tetragonal MnNiK₂Cl₆ in P4/mmm by r2SCAN+U → mass per unit volume 2.82 g/cm³, decomposition energy (negative if stable) 30 meV atom⁻¹
LaRe2Si2 in I4/mmm by DFT-r2SCAN → mass per unit volume 10.30 g/cm³, decomposition energy (negative if stable) 125 meV atom⁻¹, atomization energy per atom 6.13 eV atom⁻¹, electronic density of states at the Fermi level N(E_F) 0.71 per eV per atom; vs lab value: LaRe2Si2 (Imma): density 10.42 g/cm³ (single crystal, X-ray density, X-ray diffraction)
orthorhombic RhYTe in Pnma by DFT-r2SCAN → mass per unit volume 8.26 g/cm³, decomposition energy (negative if stable) 133 meV atom⁻¹, atomization energy per atom 5.06 eV atom⁻¹, electronic density of states at the Fermi level N(E_F) 0.12 per eV per atom
trigonal KScS₂O₈ in P3̄ by DFT-r2SCAN → mass per unit volume 2.66 g/cm³, atomization energy per atom 5.00 eV atom⁻¹; vs lab value: KScS2O8 (monoclinic, KFe(SO4)2 type, C2/m): density 2.58 g/cm³ (X-ray density)
tetragonal SnMgSb₂ in P4̄m2 by DFT-r2SCAN → mass per unit volume 4.63 g/cm³, decomposition energy (negative if stable) 27 meV atom⁻¹, atomization energy per atom 2.70 eV atom⁻¹, electronic density of states at the Fermi level N(E_F) 0.01 per eV per atom
rhombohedral NdTl₄Te₅ in R3̄m by DFT-r2SCAN → mass per unit volume 7.62 g/cm³, decomposition energy (negative if stable) 56 meV atom⁻¹, electronic density of states at the Fermi level N(E_F) 0.37 per eV per atom
trigonal Cd₃AgLuSe₅ in P3m1 by r2SCAN+rVV10 → mass per unit volume 6.22 g/cm³, decomposition energy (negative if stable) 31 meV atom⁻¹, atomization energy per atom 3.46 eV atom⁻¹
CaCuI in P-3m1 by r2SCAN+rVV10 → mass per unit volume 4.42 g/cm³, decomposition energy (negative if stable) 116 meV atom⁻¹, atomization energy per atom 3.46 eV atom⁻¹, electronic density of states at the Fermi level N(E_F) 0.23 per eV per atom
orthorhombic AgLiF₃ in Pnma by DFT-r2SCAN → mass per unit volume 4.35 g/cm³, decomposition energy (negative if stable) 66 meV atom⁻¹, atomization energy per atom 3.42 eV atom⁻¹
CrTiN2 in R-3m by DFT-PBEsol → mass per unit volume 6.004 g/cm³, mean NN distance 2.059 angstrom, a-axis length 2.978 angstrom, c 13.81 angstrom, average distance from the Ti site to its 6 nearest neighbors 2.090 angstrom
orthorhombic NiGeAs in Pmn2₁ by DFT-r2SCAN → mass per unit volume 7.31 g/cm³, decomposition energy (negative if stable) 37 meV atom⁻¹, atomization energy per atom 3.99 eV atom⁻¹, electronic density of states at the Fermi level N(E_F) 0.18 per eV per atom
trigonal RhCuF₆ in P312 by DFT-r2SCAN → mass per unit volume 5.31 g/cm³, decomposition energy (negative if stable) 21 meV atom⁻¹, atomization energy per atom 3.59 eV atom⁻¹
rhombohedral CuOs₃Ta₆ in R3m by DFT-PBE → mass per unit volume 17.43 g/cm³, atomization energy per atom 7.97 eV atom⁻¹, electronic density of states at the Fermi level N(E_F) 0.43 per eV per atom
rhombohedral BiLaTe₃ in R3m by rev-vdW-DF2 → mass per unit volume 6.62 g/cm³, decomposition energy (negative if stable) 106 meV atom⁻¹
orthorhombic CuCNO in Cmcm by r2SCAN+rVV10 → mass per unit volume 3.53 g/cm³, decomposition energy (negative if stable) 872 meV atom⁻¹, atomization energy per atom 4.53 eV atom⁻¹
LiEu2Pt3 in R-3m by DFT-r2SCAN → mass per unit volume 13.09 g/cm³, decomposition energy (negative if stable) -30 meV atom⁻¹, atomization energy per atom 4.79 eV atom⁻¹, electronic density of states at the Fermi level N(E_F) 0.79 per eV per atom
AlPO4 in C2/m, no spin by DFT-r2SCAN → mass per unit volume 1.42 g/cm³, atomization energy per atom 5.89 eV atom⁻¹; vs lab value: AlPO4 (berlinite, P3121): density 2.62 g/cm³ (calculated from X-ray cell)
cubic ReTiBa₂O₆ in Fm3̄m by DFT-r2SCAN → mass per unit volume 7.75 g/cm³, atomization energy per atom 6.21 eV atom⁻¹, electronic density of states at the Fermi level N(E_F) 0.088 per eV per atom
AcGa2 in P6/mmm by DFT-PBEsol → mass per unit volume 8.08 g/cm³, electronic density of states at the Fermi level N(E_F) 0.64 per eV per atom
rhombohedral PrKS₂ in R3̄m by DFT-r2SCAN → mass per unit volume 3.57 g/cm³, decomposition energy (negative if stable) -166 meV atom⁻¹
monoclinic GaIr₄Mg₄P in C2 by DFT-r2SCAN → mass per unit volume 9.29 g/cm³, decomposition energy (negative if stable) -36 meV atom⁻¹, atomization energy per atom 4.73 eV atom⁻¹, electronic density of states at the Fermi level N(E_F) 0.16 per eV per atom
YRh6Ge4 in P-6m2 by DFT-r2SCAN → mass per unit volume 9.80 g/cm³, decomposition energy (negative if stable) -37 meV atom⁻¹, atomization energy per atom 5.53 eV atom⁻¹, electronic density of states at the Fermi level N(E_F) 0.35 per eV per atom
orthorhombic PdPuB₂ in Pnma by DFT-PBE → mass per unit volume 11.57 g/cm³, atomization energy per atom 5.21 eV atom⁻¹, electronic density of states at the Fermi level N(E_F) 1.61 per eV per atom
rock-salt CdTe in Fm3̄m by rev-vdW-DF2 → mass per unit volume 7.12 g/cm³, electronic density of states at the Fermi level N(E_F) 0.525 per eV per atom; vs lab value: CdTe (cubic, F-43m): density 5.86 g/cm³
monoclinic NiAc₃As₆ in P2₁/m by DFT-r2SCAN → mass per unit volume 7.76 g/cm³, decomposition energy (negative if stable) 143 meV atom⁻¹, atomization energy per atom 4.26 eV atom⁻¹, electronic density of states at the Fermi level N(E_F) 0.45 per eV per atom
trigonal Mn₆NiCl₁₄ in P3̄ by r2SCAN+U+rVV10 → mass per unit volume 3.22 g/cm³, decomposition energy (negative if stable) 24 meV atom⁻¹
monoclinic Mn₂La₂Sr₅O₁₀ in Pm by r2SCAN+U → mass per unit volume 5.28 g/cm³, decomposition energy (negative if stable) 97 meV atom⁻¹
tetragonal SnPb₄In₂ in I4/mmm by r2SCAN+rVV10 → mass per unit volume 9.77 g/cm³, decomposition energy (negative if stable) 24 meV atom⁻¹, atomization energy per atom 3.00 eV atom⁻¹, electronic density of states at the Fermi level N(E_F) 0.54 per eV per atom
orthorhombic TiSc₂O₅ in Cmcm by DFT-r2SCAN → mass per unit volume 3.62 g/cm³, atomization energy per atom 7.02 eV atom⁻¹
tetragonal Au₆GdSi₂ in I4/mmm by DFT-PBE → mass per unit volume 13.85 g/cm³, decomposition energy (negative if stable) 4 meV atom⁻¹, atomization energy per atom 3.82 eV atom⁻¹, electronic density of states at the Fermi level N(E_F) 0.32 per eV per atom
triclinic TlRb₅O₄ in P1̄ by DFT-r2SCAN → mass per unit volume 5.16 g/cm³, atomization energy per atom 2.91 eV atom⁻¹
monoclinic Sr₂BaAs₁₄ in P2₁/c by r2SCAN+rVV10 → mass per unit volume 5.00 g/cm³, atomization energy per atom 3.40 eV atom⁻¹